formula  space group  system  theory  remark  result
Ti4Sr3BaO12  I4mm, no. 107  -  DFT-HSE06  -  density 5.38 g/cm^3; E_compound − E_competing phases 5 meV per atom
CePaSe2  R-3m  -  DFT-r2SCAN  -  spontaneous magnetization 0.037 T
WCs2Br2Cl4  I4/mmm, no. 139  -  r2SCAN+U+rVV10  -  critical temperature for antiferromagnetic order 12 K; MFA critical temperature T_c 16 K; Weiss constant θ -17 K; energy width of the spin-wave spectrum 4.3 meV; spin-wave velocity along the fastest direction 3.4 km/s; magnon velocity (minimum) 2.3 km/s
N4H14S2O8  P-1, no. 2  -  r2SCAN+rVV10  -  K/G 2.25; v_l 4.78 km/s; shear sound velocity 2.52 km/s; mean sound speed 2.82 km/s; Debye temperature (Θ_D) 422 K; theoretical minimum κ_L 1.4 W/m·K
Li2CdSiS4  Pmn21  In on Cd's site  DFT-HSE06  -  trap level E_t − E_v (+/0) 2.89 eV; donor ionization energy (+/0) 0.97 eV; acceptor ionization energy (0/-) 2.91 eV; trap depth E_c − E_t (0/-) 0.96 eV
CuNi2P2O8  P21/c, no. 14  -  r2SCAN+U  -  shear modulus 56.9 GPa; Young's modulus 145 GPa; ν 0.27; density 4.35 g/cm^3; inverse volume compressibility 105 GPa; Ranganathan–Ostoja-Starzewski anisotropy index 0.40
P-3m1 HfS2(0001) on R-3m KDyS2(10-14)  -  -  r2SCAN+rVV10 with HSE06 band edges  4f levels left out  valence band offset (HfS2 relative to KDyS2) -1.15 eV; conduction band offset (HfS2 relative to KDyS2) -2.47 eV
AlNH2  P3m1, no. 156  same cell size and shape as GaNH2  rev-vdW-DF2  -  calculated energy band gap 4.2 eV